GaPdZr [P6₃/mmc]
functional: r²SCAN
energy above hull: 46 meV/atom
cohesive energy: 4.98 eV/atom
states at Fermi level: 0.47 per eV per atom
unenhanced Sommerfeld coefficient: 3.33 mJ/(mol K²)
density: 8.66 g/cm³

Br₄NbORb [C2]
functional: r2SCAN+rVV10
isochoric heat capacity (50 K): 77.7 J/(mol K)
isochoric heat capacity (100 K): 122.5 J/(mol K)
isochoric heat capacity (200 K): 151.9 J/(mol K)
isochoric heat capacity (298 K): 161.7 J/(mol K)
isochoric heat capacity (600 K): 170.1 J/(mol K)
isochoric heat capacity (1000 K): 172.9 J/(mol K)